crystal, space group, functional, result, observed
Fr2 S3, Cmc2₁, r²SCAN+rVV10, energy above hull 0.0 meV/atom; density 5.13 g/cm³; formation energy with spin-orbit coupling -0.963 eV/atom, -
K1 O5 Pu1 V1, C2/c, r²SCAN+U, energy above hull 52 meV/atom; density 5.21 g/cm³, -
Cr1 F5 Mg1, C2/c, r²SCAN+U, energy above hull 50 meV/atom; density 3.41 g/cm³, -
Ba2 Nb10 O30 Sr3, P1, r²SCAN, energy above hull 32 meV/atom; cohesive energy 6.63 eV/atom; density 5.14 g/cm³, -
Li4MgTeO6, C2, r²SCAN, energy above hull 0.0 meV/atom; cohesive energy 4.39 eV/atom; density 4.14 g/cm³; formation energy with spin-orbit coupling -2.109 eV/atom, -
Co1 F5 Tl1, C2/c, r²SCAN+U, energy above hull 25 meV/atom; density 5.89 g/cm³; formation energy with spin-orbit coupling -2.123 eV/atom, -
SiC6N4H8F6, Cmmm, r²SCAN+rVV10, energy above hull 196 meV/atom; cohesive energy 4.78 eV/atom; density 2.05 g/cm³, -
Cl6 Cs2 Na1 Pu1, I4/m, r²SCAN+U, energy above hull 0.0 meV/atom; density 3.82 g/cm³, -
F8 Gd1 Li1 U1, I4̄, r²SCAN+U, energy above hull 59 meV/atom; density 5.92 g/cm³, -
Hg1 Mg1 Te2, P3m1, r²SCAN+rVV10, energy above hull 78 meV/atom; cohesive energy 2.41 eV/atom; density 6.48 g/cm³; formation energy with spin-orbit coupling -0.519 eV/atom, -
Cu1 Ga5 Te8, P4̄2m, r²SCAN+rVV10, energy above hull 7 meV/atom; cohesive energy 3.17 eV/atom; density 5.72 g/cm³; formation energy with spin-orbit coupling -0.355 eV/atom, -
C₁₇H₁₅ClN₂O₅, P1̄, r²SCAN+rVV10, energy above hull 360 meV/atom; cohesive energy 4.95 eV/atom; density 1.56 g/cm³, -
La1 O6 Sb1 Sr2, Pn3̄, r²SCAN, energy above hull 36 meV/atom; cohesive energy 5.53 eV/atom; density 5.76 g/cm³; formation energy with spin-orbit coupling -2.812 eV/atom, "La1 O6 Sb1 Sr2 (cubic, Fm-3m): density = 5.91 g/cm³"
As4 Ca2 Na4 Ti1, Cc, r²SCAN+rVV10, energy above hull 0.0 meV/atom; cohesive energy 3.35 eV/atom; density 3.12 g/cm³, -
Cu2 F6 In1, P1̄, r²SCAN+U, energy above hull 89 meV/atom; density 5.09 g/cm³, -
Cl6 K1 La1 Li2, R3, r²SCAN+rVV10, energy above hull 73 meV/atom; cohesive energy 4.03 eV/atom; density 2.79 g/cm³, -